CsCrS2 (No. 166) by r²SCAN (remark: the magnetic order is undecided) → total spin moment per formula unit 3.0 μB
CuGeAsS (No. 156) by r2SCAN+rVV10 → total spin moment per formula unit 0.00 μB
Ba4Pt3O9 (No. 1) by r²SCAN → total spin moment per formula unit 0.00 μB
Li7Lu2Ir3 (P4/mmm) by r²SCAN → total spin moment per formula unit 0.00 μB
NpOBr4 (I4/m) by r2SCAN+rVV10 → total spin moment per formula unit 0.00 μB
Mn2CuZn (No. 99) by r²SCAN → total spin moment per formula unit 0.00 μB
Co3Pt6Cu2Ni (No. 12) by GGA-PBEsol (remark: another spin order may be lower) → total spin moment per formula unit 7.46 μB
LiGeSbO4 (No. 1) by r2SCAN+U → total spin moment per formula unit 0.00 μB